Gd(SH)S in P21/m was studied in r2SCAN meta-GGA, where its energy above hull (E_hull) equals 0.0 meV/atom, its E_coh per atom equals 4.60 eV/atom and its theoretical density equals 4.68 g/cc.
Within r2SCAN meta-GGA, Ba2EuReO6 in Fm-3m is found to have a site-resolved magnetic moment (Eu) of 6.29 μ_B and a site-resolved magnetic moment (Re) of 0.68 μ_B.
TiV2Ru in F-43m (at 6 GPa) was studied in WC, where its DOS within ~0.2 eV of EF equals 1.115 states/eV per atom and its average Fermi velocity equals 3.884 10⁵ m/s.
Within r²SCAN+U, KCeCdCl6 in P-31c is found to have a Cd 4d-band center vs. VBM (occupied states) of -8.13 eV, a Cl 3p electron count per atom (filled states) of 5.6 and a Cl 3p-band center vs. VBM (occupied states) of -2.90 eV.